Computed values

[r2SCAN] BaIrZn2Sn (P4/mmm): reflectance (450 nm) = 42 %, reflectance (550 nm) = 39 %, reflectance (633 nm) = 42 %, reflectance (650 nm) = 42 %
[r2SCAN] Sc3Rh (Immm): reflectance (450 nm) = 41 %, reflectance (550 nm) = 48 %, reflectance (633 nm) = 53 %, reflectance (650 nm) = 54 %
[r2SCAN] Sc6IrSn2 (P-62m): reflectance (450 nm) = 39 %, reflectance (550 nm) = 41 %, reflectance (633 nm) = 39 %, reflectance (650 nm) = 40 %
[r2SCAN+rVV10] GeAs3 (R-3m): reflectance (450 nm) = 50 %, reflectance (550 nm) = 47 %, reflectance (633 nm) = 44 %, reflectance (650 nm) = 43 %